Computed values

PET-MAD, by classical dynamics run on triclinic Pb₂GaF₇ (No. 2), element: F, temperature: 800, vacancies: 0 (remark: an upper limit) finished: log10 of the F tracer diffusivity (or its upper bound) at 800 K in the defect-free crystal from universal MLIP molecular dynamics = -6.24 cm²/s, log ionic conductivity log₁₀ σ_F at 800 K, or its upper bound, from universal-potential MD simulations of the ideal crystal = -1.36 S/cm
PET-MAD, by classical dynamics run on rhombohedral CsPbF₃, element: F, temperature: 800, vacancies: 0 finished: log10 of the F tracer diffusivity (or its upper bound) at 800 K in the defect-free crystal from universal MLIP molecular dynamics = -7.45 cm²/s, log ionic conductivity log₁₀ σ_F at 800 K, or its upper bound, from universal-potential MD simulations of the ideal crystal = -2.58 S/cm, activation energy of fluorine self-diffusion in the pristine crystal from universal-potential molecular dynamics = 1.08 eV